Computed values

Co₄Ni₂Ir₃ [C2/m, No. 12]; r2SCAN + SOC; orbital moments (spins along [302], Ni) 0.043 μB